Computed values

r2SCAN gives cerium hafnium oxide (CeHf3O8) in P-1 (calculated at 600 K) a cubic forces at classical thermal displacements percent of harmonic of 18, a four phonon percent of heat carrying phonons scattering of 13 and a tunnelling percent of conductivity of 41.
r²SCAN+U gives SrMn(SeO4)2 in R-3 (calculated at 300 K) a cubic forces at classical thermal displacements percent of harmonic of 15, a four phonon percent of heat carrying phonons scattering of 25 and a tunnelling percent of conductivity of 40.
r²SCAN+rVV10 gives Ba5Sb3F in I4/mcm (at 300 K) a cubic forces at classical thermal displacements percent of harmonic of 20, a four phonon percent of heat carrying phonons scattering of 19 and a tunnelling percent of conductivity of 31.
r2SCAN gives BaSi7P10 in P1 (calculated at 600 K) a cubic forces at classical thermal displacements percent of harmonic of 21, a four phonon percent of heat carrying phonons scattering of 14 and a tunnelling percent of conductivity of 12.
r²SCAN+U gives MnVO4 in Imma (at 600 K) a cubic forces at classical thermal displacements percent of harmonic of 20, a four phonon percent of heat carrying phonons scattering of 16 and a tunnelling percent of conductivity of 12.
r2SCAN predicts that c-Zr3N4 (calculated at 600 K) has a cubic forces at classical thermal displacements percent of harmonic of 14 and a four phonon percent of heat carrying phonons scattering of 8.
r2SCAN gives sodium silver sulfide (Na3AgS2) in Ibam (calculated at 300 K) a cubic forces at classical thermal displacements percent of harmonic of 27, a four phonon percent of heat carrying phonons scattering of 18 and a tunnelling percent of conductivity of 13.
r2SCAN gives Mg2SiO4 in Fd-3m (calculated at 600 K) a cubic forces at classical thermal displacements percent of harmonic of 19, a four phonon percent of heat carrying phonons scattering of 8 and a tunnelling percent of conductivity of 7.